Crystal & Space group & Case & Theory & Remark & Result & observed \\
\hline
ZrMoSe3Te & P3m1 & - & PBEsol+DMFT & - & linear specific heat coefficient γ 4.920 mJ/(mol K²) & - \\
MgInVO4 & P4122 & - & r²SCAN+U & - & constant-volume heat capacity at 50 K 13.3 J/(mol K); constant-volume heat capacity at 100 K 44.1 J/(mol K); constant-volume heat capacity at 200 K 100.8 J/(mol K); constant-volume heat capacity at 298 K 131.6 J/(mol K); constant-volume heat capacity at 600 K 161.7 J/(mol K); constant-volume heat capacity at 1000 K 169.4 J/(mol K) & - \\
Sc$_{3}$Ru$_{3}$GeAs$_{2}$ & #189 & - & r²SCAN & - & convex hull distance ΔE$_{hull}$ 0.0 meV/atom; cohesion energy 5.56 eV atom⁻¹; D(E$_{F}$) 0.27 per eV per atom; γ$_{band}$ 5.85 mJ/(mol K²); density 7.55 g/cm^3 & - \\
epsilon-InSe & P-6m2 & - & r²SCAN+rVV10 & - & phonon contribution to the entropy (T = 50 K) 14.4 J/(mol K); phonon contribution to the entropy (T = 100 K) 34.4 J/(mol K); phonon contribution to the entropy (T = 200 K) 63.2 J/(mol K); phonon contribution to the entropy (T = 298 K) 82.0 J/(mol K); phonon contribution to the entropy (T = 600 K) 116.0 J/(mol K); phonon contribution to the entropy (T = 1000 K) 141.4 J/(mol K) & InSe (phase not stated): standard entropy 19.5 cal/(mol K) (298 K) \\
Ti$_{3}$MoGa$_{2}$ & #164 & - & r²SCAN, quasi-harmonic to first order, at constant pressure, with the electrons' part, if any & - & C$_{p}$(300 K) from r2SCAN 140.4 J/(mol K) & - \\
KScO2 & R-3m & - & r²SCAN & - & phonon contribution to the entropy (T = 50 K) 3.2 J/(mol K); phonon contribution to the entropy (T = 100 K) 16.8 J/(mol K); phonon contribution to the entropy (T = 200 K) 52.0 J/(mol K); phonon contribution to the entropy (T = 298 K) 82.0 J/(mol K); phonon contribution to the entropy (T = 600 K) 144.8 J/(mol K); phonon contribution to the entropy (T = 1000 K) 194.0 J/(mol K) & - \\
PdCrSbO$_{6}$ & #102 & - & harmonic phonons (r²SCAN+U, with PBEsol+U's Born charges) & - & ratio of upper to lower edge of the lowest phonon band gap (r2SCAN+U, 1 if no gap) 1.33; zero-point vibrational energy (ZPVE) calculated with r2SCAN+U 77.4 meV/atom; vibrational contribution to the entropy at T = 298 K from r2SCAN with a Hubbard U correction 141.3 J/(mol K); C$_{V}$ at 298 K (harmonic, r²SCAN+U) 159.3 J/(mol K) & - \\
Sn$_{4}$AsSe$_{6}$ & #9 & - & r²SCAN+rVV10 & - & convex hull distance ΔE$_{hull}$ 151 meV/atom; cohesion energy 3.28 eV atom⁻¹; D(E$_{F}$) 0.40 per eV per atom; γ$_{band}$ 10.3 mJ/(mol K²); density 5.47 g/cm^3; formation energy E$_{f}$ calculated with spin–orbit coupling (SOC) -0.259 eV atom⁻¹ & - \\
AgAl with 2/10 substitution of Ag atoms by Pt and 2/10 substitution of Al atoms by Zn & - & - & r²SCAN & it fails the test of stability & relative formation volume -0.477 %; heat of formation -0.129 eV/atom; E$_{hull}$ (compound itself excluded from the hull) 0.18 eV/atom & - \\
a-Sb$_{21}$Se$_{79}$ (at.%) & - & - & r²SCAN+rVV10 & - & S$_{vib}$(300 K) 5.42 k_B per atom; zero-point energy (ZPE) 22.6 meV/atom & - \\
Mg$_{2}$Cu$_{5}$Zn$_{5}$ & #47 & - & r²SCAN & - & convex hull distance ΔE$_{hull}$ 59 meV/atom; cohesion energy 2.62 eV atom⁻¹; D(E$_{F}$) 0.34 per eV per atom; γ$_{band}$ 9.5 mJ/(mol K²); density 6.61 g/cm^3 & - \\
NbBeSi & #62 & - & r²SCAN & - & convex hull distance ΔE$_{hull}$ 6 meV/atom; cohesion energy 5.46 eV atom⁻¹; D(E$_{F}$) 0.35 per eV per atom; γ$_{band}$ 2.52 mJ/(mol K²); density 5.71 g/cm^3 & - \\
MoSi$_{3}$ & #51 & - & PET-MAD, harmonic, at constant volume, on a structure that the potential relaxed and DFT didn't & - & harmonic vibrational heat capacity at T = 298 K using a machine-learning force field (MLFF) 83.6 J/(mol K) & - \\
MoMn2 & Fd-3m & - & r²SCAN & - & convex hull distance ΔE$_{hull}$ 128 meV/atom; cohesion energy 3.90 eV atom⁻¹; D(E$_{F}$) 0.66 per eV per atom; γ$_{band}$ 4.65 mJ/(mol K²); density 8.32 g/cm^3 & - \\
BiNi$_{4}$O$_{8}$ & #148 & - & r²SCAN+U & - & convex hull distance ΔE$_{hull}$ 133 meV/atom; D(E$_{F}$) 0.06 per eV per atom; γ$_{band}$ 1.8 mJ/(mol K²); density 6.40 g/cm^3; formation energy E$_{f}$ calculated with spin–orbit coupling (SOC) -0.876 eV atom⁻¹ & - \\
Hf2IrAl3 & P63/mmc & - & r²SCAN & - & convex hull distance ΔE$_{hull}$ 0.0 meV/atom; cohesion energy 5.89 eV atom⁻¹; D(E$_{F}$) 0.54 per eV per atom; γ$_{band}$ 7.68 mJ/(mol K²); density 10.5 g/cm^3; formation energy E$_{f}$ calculated with spin–orbit coupling (SOC) -0.793 eV atom⁻¹ & - \\
Y$_{3}$Mg$_{3}$RhCu$_{2}$ & #189 & - & r²SCAN & - & convex hull distance ΔE$_{hull}$ 32 meV/atom; cohesion energy 3.74 eV atom⁻¹; D(E$_{F}$) 0.94 per eV per atom; γ$_{band}$ 19.98 mJ/(mol K²); density 4.95 g/cm^3 & - \\
EuMoO4Br & P-1 & - & r²SCAN & - & convex hull distance ΔE$_{hull}$ 0.0 meV/atom; cohesion energy 5.34 eV atom⁻¹; D(E$_{F}$) 0.36 per eV per atom; γ$_{band}$ 5.95 mJ/(mol K²); density 5.00 g/cm^3 & - \\
Co$_{2}$AuCuN & #123 & - & PBEsol+DMFT & not the ground state & linear specific heat coefficient γ 86.60 mJ/(mol K²) & - \\
LaZnSbS & #166 & - & r²SCAN+rVV10 & - & phonon contribution to the entropy (T = 50 K) 23.2 J/(mol K); phonon contribution to the entropy (T = 100 K) 62.4 J/(mol K); phonon contribution to the entropy (T = 200 K) 119.2 J/(mol K); phonon contribution to the entropy (T = 298 K) 156.4 J/(mol K); phonon contribution to the entropy (T = 600 K) 224.4 J/(mol K); phonon contribution to the entropy (T = 1000 K) 274.8 J/(mol K) & - \\
AgScSe$_{2}$ & #160 & element: Ag & r²SCAN+rVV10, harmonic & - & band-edge frequency ratio f$_{upper}$/f$_{lower}$ of the first phononic bandgap calculated with r2SCAN (1 if no gap exists) 1; zero-point vibrational energy (ZPVE) from the r2SCAN meta-GGA 25.8 meV/atom; harmonic vibrational entropy at 298 K from r2SCAN 161.2 J/(mol K); mean vibration frequency of silver atoms with the r²SCAN meta-GGA 68 cm^-1; ⟨F⟩_Ag (r²SCAN) 47 N/m; one-dimensional root-mean-square displacement of silver at 0 K from r2SCAN 0.0587 Å & - \\
Mn3Ni3AsP2 & P-62m & - & r²SCAN & - & convex hull distance ΔE$_{hull}$ 25 meV/atom; cohesion energy 4.24 eV atom⁻¹; D(E$_{F}$) 0.41 per eV per atom; γ$_{band}$ 8.73 mJ/(mol K²); density 7.00 g/cm^3 & - \\
YZr$_{2}$RhPt$_{2}$Zn$_{3}$ & #38 & - & r²SCAN & - & convex hull distance ΔE$_{hull}$ 62 meV/atom; cohesion energy 4.91 eV atom⁻¹; D(E$_{F}$) 0.75 per eV per atom; γ$_{band}$ 16.02 mJ/(mol K²); density 9.93 g/cm^3; formation energy E$_{f}$ calculated with spin–orbit coupling (SOC) -0.832 eV atom⁻¹ & - \\
Ag$_{4}$Sb$_{3}$S$_{8}$ & #166 & - & r²SCAN & - & convex hull distance ΔE$_{hull}$ 106 meV/atom; cohesion energy 2.97 eV atom⁻¹; D(E$_{F}$) 0.74 per eV per atom; γ$_{band}$ 25.9 mJ/(mol K²); density 5.17 g/cm^3; formation energy E$_{f}$ calculated with spin–orbit coupling (SOC) -0.114 eV atom⁻¹ & - \\
La$_{2}$Ni$_{2}$Pt$_{5}$In & #127 & - & r²SCAN & - & convex hull distance ΔE$_{hull}$ 10 meV/atom; cohesion energy 5.63 eV atom⁻¹; D(E$_{F}$) 0.70 per eV per atom; γ$_{band}$ 16.4 mJ/(mol K²); density 13.82 g/cm^3; formation energy E$_{f}$ calculated with spin–orbit coupling (SOC) -0.806 eV atom⁻¹ & - \\
NiAgIn & #216 & - & PBEsol+DMFT & - & linear specific heat coefficient γ 4.563 mJ/(mol K²) & - \\
Ba$_{3}$InSn$_{2}$O$_{9}$ & #164 & - & r²SCAN & - & convex hull distance ΔE$_{hull}$ 42 meV/atom; cohesion energy 5.02 eV atom⁻¹; D(E$_{F}$) 0.44 per eV per atom; γ$_{band}$ 15.5 mJ/(mol K²); density 6.91 g/cm^3; formation energy E$_{f}$ calculated with spin–orbit coupling (SOC) -2.313 eV atom⁻¹ & - \\
Zr3CoNiPtAl3 & P-6 & - & r²SCAN & - & convex hull distance ΔE$_{hull}$ 0.0 meV/atom; cohesion energy 5.56 eV atom⁻¹; D(E$_{F}$) 0.44 per eV per atom; γ$_{band}$ 9.36 mJ/(mol K²); density 7.51 g/cm^3; formation energy E$_{f}$ calculated with spin–orbit coupling (SOC) -0.794 eV atom⁻¹ & - \\
YCo$_{2}$CP & #63 & - & r²SCAN & - & convex hull distance ΔE$_{hull}$ 110 meV/atom; cohesion energy 5.55 eV atom⁻¹; D(E$_{F}$) 0.54 per eV per atom; γ$_{band}$ 6.40 mJ/(mol K²); density 6.61 g/cm^3 & - \\
AgScSeS & #160 & - & r²SCAN & - & constant-volume heat capacity at 50 K 35.2 J/(mol K); constant-volume heat capacity at 100 K 64.4 J/(mol K); constant-volume heat capacity at 200 K 87.2 J/(mol K); constant-volume heat capacity at 298 K 93.6 J/(mol K); constant-volume heat capacity at 600 K 98.0 J/(mol K); constant-volume heat capacity at 1000 K 99.2 J/(mol K) & - \\
Ca$_{3}$Co$_{4}$Ga$_{2}$ & #12 & - & PBEsol+DMFT & - & linear specific heat coefficient γ 103.05 mJ/(mol K²) & - \\
Sc$_{3}$Zr$_{5}$N$_{8}$ & #166 & - & r²SCAN & - & convex hull distance ΔE$_{hull}$ 7 meV/atom; cohesion energy 6.99 eV atom⁻¹; D(E$_{F}$) 0.24 per eV per atom; γ$_{band}$ 9.0 mJ/(mol K²); density 6.19 g/cm^3 & - \\